HSE06 hybrid DFT predicts that the La–Y complex (LaZr–YZr) in monoclinic ZrO₂ (remark: the host may rearrange around La_Zr–Y_Zr(+2)) has a net spin moment (charge +2) of 2 μB.
HSE06 hybrid DFT predicts that the C–vacancy complex (CN–VAl) in 2H-AlN (remark: C_N–v_Al can rearrange into a lower defect) has a net spin moment (charge -2) of 0 μB and a net spin moment (charge -3) of 1 μB.
HSE06 hybrid DFT predicts that the N–H complex (N_{C}–Hᵢ) in 4H-SiC has a net spin moment (charge +2) of 0 μB and a net spin moment (charge 0) of 0 μB.
HSE06 hybrid DFT predicts that F on N's site next to interstitial H in wurtzite GaN (P63mc) has a net spin moment (charge +3) of 0 μB and a net spin moment (charge +1) of 0 μB.
HSE06 hybrid DFT gives Al on Si's site next to interstitial Si in diamond cubic Si (Fd-3m) (remark: Al_Si–Si_i(+1) has rearranged away from the named sites) a net spin moment (charge +1) of 0 μB.
HSE06 hybrid DFT predicts that the Be–H complex (Be_{B}–Hᵢ) in BN (F4̄3m) has a net spin moment (charge 0) of 0 μB and a net spin moment (charge -2) of 0 μB.
HSE06 hybrid DFT predicts that the F–O complex (Fᵢ–Oᵢ) in zinc-blende Si₀.₅Ge₀.₅ (F4̄3m) (atomically ordered alloy) has a net spin moment (charge +1) of 0 μB and a net spin moment (charge -1) of 0 μB.
HSE06 hybrid DFT predicts that the N–vacancy complex (NO–VAl) in θ-Al₂O₃ (C2/m) (remark: N_O–v_Al(+2) can rearrange into a lower defect; N_O–v_Al can rearrange into a lower defect) has a net spin moment (charge +2) of 0 μB.
HSE06 hybrid DFT gives the Hf–Mg complex (HfSi–MgSi) in alpha-quartz SiO₂ (P3₂21) a net spin moment (charge -1) of 1 μB and a net spin moment (charge -2) of 0 μB.
HSE06 hybrid DFT predicts that the vacancy–H complex (V_{Zr}–Hᵢ) in ordered Hf₀.₅Zr₀.₅O₂ (Pc) (atomically ordered alloy) has a net spin moment (charge -1) of 0 μB and a net spin moment (charge -3) of 0 μB.
HSE06 hybrid DFT gives the Mg–Te complex (MgGa–TeAs) in ZB GaAs a net spin moment (charge 0) of 0 μB.
HSE06 hybrid DFT gives the N–H complex (N_{O}–Hᵢ) in beta-Ga₂O₃ (remark: N_O–H_i(+5) may not be converged) a net spin moment (charge +5) of 1 μB.